Calculated properties

| crystal | space group | method | result |
|---|---|---|---|
| orthorhombic CHf<sub>3</sub>Si | Cmcm | DFT (r2SCAN) | unit cell volume 328.1 Å³; number of formula units Z 4 |
| rhombohedral F<sub>6</sub>MoPb | R-3 | hybrid DFT (HSE06) | cell volume (hexagonal axes) 500.2 Å³; number of atoms in the cell 24 |
| monoclinic CuLa<sub>2</sub>Ni | P2<sub>1</sub>/m | DFT (PBEsol) | conventional cell volume (Z = 2) 182.9 Å³; volume per atom 22.87 Å³ |
| tetragonal BPd<sub>2</sub> | I4/mcm | SOGGA11 | unit cell volume 145.5 Å³; number of atoms in the cell 12 |